{"compound": "orthorhombic SrSCl", "space_group": "Cmce, #64", "method": "an estimate of Ce³⁺'s light (r2SCAN+U ΔSCF and a learned potential's force constants)", "estimated Stokes shift of Ce³⁺ [eV]": 0.12, "estimated width of each of Ce³⁺'s two emission bands at 300 K [meV]": 136}
{"compound": "SrBON", "space_group": "P21/c", "method": "an estimate of Ce³⁺'s light (r2SCAN+U ΔSCF and a learned potential's force constants)", "estimated Stokes shift of Ce³⁺ [eV]": 0.21, "estimated width of each of Ce³⁺'s two emission bands at 300 K [meV]": 189}
{"compound": "orthorhombic KLuZnSe3", "space_group": "Cmcm, #63", "method": "an estimate of Ce³⁺'s light (r2SCAN+U ΔSCF and a learned potential's force constants)", "estimated Stokes shift of Ce³⁺ [eV]": 0.10, "estimated width of each of Ce³⁺'s two emission bands at 300 K [meV]": 124}